{"formula": "double perovskite TaYSr₂O₆", "xc": "PBE+D3", "unit cell volume [Å³]": 281.8, "number of formula units Z": 2}
{"formula": "HgCd₅Te₆", "sg": "P3m1, No. 156", "xc": "Stillinger-Weber (force field)", "unit cell volume (Z = 1) [Å³]": 407.2, "volume per atom [Å³]": 33.93}
{"formula": "W₂BSi", "sg": "P-6m2, No. 187", "xc": "revPBE", "unit cell volume (4 atoms) [Å³]": 53.24}
{"formula": "Zn₂Ge₄(NH₃)₄(CH₃)₄SeS₇", "sg": "P1, No. 1", "xc": "DFT-HSE06", "unit cell volume (Z = 1) [Å³]": 873.5}
{"formula": "Al₂NP", "sg": "R3m, No. 160", "xc": "PBEsol+D3(BJ)", "unit cell volume (hexagonal axes) [Å³]": 174.8, "number of atoms in the cell": 12}
{"formula": "Ba₂N", "sg": "R-3m, No. 166", "xc": "DFT-PBEsol", "unit cell volume (hexagonal axes, 9 atoms) [Å³]": 302.2, "volume per atom [Å³]": 33.58}
{"formula": "HoDy4V2B6", "sg": "R-3m", "xc": "DFT-PBE", "unit cell volume (hexagonal axes, 39 atoms) [Å³]": 622.8, "volume per atom [Å³]": 15.97}
{"formula": "perovskite-type Rh₃LuB", "xc": "vdW-DF", "unit cell volume [Å³]": 75.51, "number of atoms in the cell": 5}
{"formula": "Rb3AsS4", "sg": "I-43m", "xc": "AM05", "unit cell volume [Å³]": 525.3, "number of formula units Z": 2}
{"formula": "In₃Ni₃Rh₃ScY₂", "sg": "Imm2, No. 44", "xc": "DFT-PBEsol", "unit cell volume [Å³]": 399.5, "number of formula units Z": 2}
{"formula": "ZnPt₁₁Ge₂₄", "sg": "P2/m, No. 10", "xc": "DFT-r2SCAN", "unit cell volume (36 atoms) [Å³]": 639.4}
{"formula": "Sn₂BF₇", "sg": "Pnma, No. 62", "xc": "r²SCAN+rVV10", "unit cell volume (Z = 4) [Å³]": 610.0}
{"formula": "AlTiLaGe₂", "sg": "I-4m2, No. 119", "xc": "DFT-PBEsol", "unit cell volume (10 atoms) [Å³]": 197.3, "volume per atom [Å³]": 19.73}
{"formula": "Mg27Te16Se7S4", "sg": "R3m", "xc": "r²SCAN+rVV10", "unit cell volume (hexagonal axes) [Å³]": 4787, "number of atoms in the cell": 162, "volume per atom [Å³]": 29.55}
{"formula": "Cr3Si-type Nb₃Si", "xc": "DFT-PBEsol", "unit cell volume [Å³]": 129.2, "number of atoms in the cell": 8}
{"formula": "NbHfSi₂C₄", "sg": "P3m1, No. 156", "xc": "DFT-HSE06", "unit cell volume (Z = 1) [Å³]": 100.9}
{"formula": "Pu₃AgTl₄S₈", "sg": "R-3m, No. 166", "xc": "r²SCAN+rVV10", "unit cell volume (hexagonal axes, Z = 3) [Å³]": 1228, "volume per atom [Å³]": 25.58}
{"formula": "HfBaGeO₅", "sg": "C2/c, No. 15", "xc": "DFT-r2SCAN", "unit cell volume [Å³]": 475.5, "number of atoms in the cell": 32}
{"formula": "Al₂CdGeAs₄", "sg": "I-4, No. 82", "xc": "r²SCAN+rVV10", "unit cell volume [Å³]": 380.2, "number of formula units Z": 2}
{"formula": "IrZn₁₅O₁₂S₄", "sg": "Cm, No. 8", "xc": "DFT-r2SCAN", "unit cell volume (Z = 2) [Å³]": 868.5}
{"formula": "Al₄RhSrSi₂", "sg": "P4/mmm, No. 123", "xc": "SG4", "unit cell volume [Å³]": 144.5, "number of formula units Z": 1}
{"formula": "ErNi2Sn", "sg": "Fm-3m", "xc": "DFT-r2SCAN", "unit cell volume (16 atoms) [Å³]": 260.2}
{"formula": "CuCrV₂", "sg": "P4/mmm, No. 123", "xc": "PET-OMat-S (machine-learned potential)", "unit cell volume [Å³]": 50.29, "number of atoms in the cell": 4}
{"formula": "GeSb₂SeTe₃", "sg": "R3m, No. 160", "xc": "rev-vdW-DF2", "unit cell volume (hexagonal axes, 21 atoms) [Å³]": 627.6}